First-principles data

We ran PBEsol+DMFT on Sr2Ru2NiIrAs4 (C222) (-1.2% biaxial strain parallel to (010)) and found that its Sommerfeld coefficient γ is 16.24 mJ/(mol K²).

When Co2Zn2Si (P-3m1) (at the lattice parameters of Co2Al2Si) is calculated with PBEsol+DMFT, the Sommerfeld coefficient γ is 6.335 mJ/(mol K²).

We ran PBEsol+DMFT on VNiGa (P-6m2) and found that its Sommerfeld coefficient γ is 15.741 mJ/(mol K²).

When triniobium aluminide (Nb3Al) (P4/mmm) ([110]–[001] shear strain: +3%) is calculated with PBEsol+DMFT, the Sommerfeld coefficient γ is 7.496 mJ/(mol K²). Measurements on unstrained Nb3Al (Pm-3n) find a Sommerfeld coefficient of 31.808 mJ/(mol K²) (solid-state reacted powder, not annealed).

We ran PBEsol+DMFT on V2CrS4Se2 (P3m1) (+1.5% biaxial strain parallel to (0001)) and found that its Sommerfeld coefficient γ is 27.954 mJ/(mol K²).

We ran PBEsol+DMFT on CoCu (Pm-3m) and found that its Sommerfeld coefficient γ is 42.84 mJ/(mol K²).

When Nb2W2MoC5 (P3m1) is calculated with PBEsol+DMFT, the Sommerfeld coefficient γ is 10.20 mJ/(mol K²).

When TiVAs (P4/nmm) is calculated with PBEsol+DMFT, the Sommerfeld coefficient γ is 7.383 mJ/(mol K²).

We ran PBEsol+DMFT on SrCaRu2O6 (P4/mmm) and found that its Sommerfeld coefficient γ is 69.27 mJ/(mol K²).

When VRuCuZn (F-43m) is calculated with PBEsol+DMFT, the Sommerfeld coefficient γ is 16.572 mJ/(mol K²).

We ran PBEsol+DMFT on Co4Cu3Pd (P-6m2) and found that its Sommerfeld coefficient γ is 176.08 mJ/(mol K²).

We ran PBEsol+DMFT on NbVGe2Sb2 (P4mm) and found that its Sommerfeld coefficient γ is 5.628 mJ/(mol K²).

We ran PBEsol+DMFT on Y2Fe3Al (P63/mmc) and found that its Sommerfeld coefficient γ is 121.02 mJ/(mol K²).

When 1T-vanadium(IV) sulfide (VS2) (P-3m1) is calculated with PBEsol+DMFT, the Sommerfeld coefficient γ is 9.969 mJ/(mol K²).

We ran PBEsol+DMFT on NbCd3 (Pm-3m) and found that its Sommerfeld coefficient γ is 4.788 mJ/(mol K²).

We ran PBEsol+DMFT on the TaV2Si6 (001) surface (C222) (6.4-Å-thick slab) and found that its Sommerfeld coefficient γ is 31.527 mJ/(mol K²).

We ran PBEsol+DMFT on TaVSi2As2 (P4mm) and found that its Sommerfeld coefficient γ is 3.318 mJ/(mol K²).

When a (010) thin film of Ti4Fe2As3 (thickness ≈ 11 Å, indexed as {10-10} in the underlying hexagonal cell, Hf substituted for the outermost Ti) is calculated with PBEsol+DMFT, the Sommerfeld coefficient γ is 46.863 mJ/(mol K²).

When Pd4InSn2Sb (Pmm2) is calculated with PBEsol+DMFT, the Sommerfeld coefficient γ is 7.056 mJ/(mol K²).

We ran PBEsol+DMFT on VRh (Cmmm) and found that its Sommerfeld coefficient γ is 6.010 mJ/(mol K²).

When WNi2 (I4/mmm) (at the lattice parameters of NbNi2) is calculated with PBEsol+DMFT, the Sommerfeld coefficient γ is 4.593 mJ/(mol K²).

When Nb2Pt3 (I4/mmm) is calculated with PBEsol+DMFT, the Sommerfeld coefficient γ is 13.220 mJ/(mol K²).

When ZrTiIr (Imma) is calculated with PBEsol+DMFT, the Sommerfeld coefficient γ is 6.126 mJ/(mol K²).

We ran PBEsol+DMFT on NbV3Mo2Si2 (Pmm2) and found that its Sommerfeld coefficient γ is 14.000 mJ/(mol K²).

When PtCo4 (I4/m) is calculated with PBEsol+DMFT, the Sommerfeld coefficient γ is 66.50 mJ/(mol K²).

We ran PBEsol+DMFT on ScTiP2 (I41/amd) and found that its Sommerfeld coefficient γ is 5.548 mJ/(mol K²).

When RuCo3Ni3 (R3m) (+0.75% biaxial strain in the (0001) plane) is calculated with PBEsol+DMFT, the Sommerfeld coefficient γ is 97.02 mJ/(mol K²).

When Ni3GeTe2 (P63/mmc) is calculated with PBEsol+DMFT, the Sommerfeld coefficient γ is 10.002 mJ/(mol K²).

We ran PBEsol+DMFT on CrCo5 (Cmmm) and found that its Sommerfeld coefficient γ is 36.864 mJ/(mol K²).

When ZrRuOsAl (F-43m) is calculated with PBEsol+DMFT, the Sommerfeld coefficient γ is 8.732 mJ/(mol K²).

When Co2AgCu (I4/mmm) is calculated with PBEsol+DMFT, the Sommerfeld coefficient γ is 147.12 mJ/(mol K²).

We ran PBEsol+DMFT on V5Ru4Ni (P4/mmm) and found that its Sommerfeld coefficient γ is 45.99 mJ/(mol K²).